CaCsAsS₄ [P2₁/m]
functional: r²SCAN+rVV10
ΔE_f: -1.20 eV per atom

Ca4Sb2S [I4/mmm]
functional: DFT (LDA)
ΔE_f: -1.36 eV per atom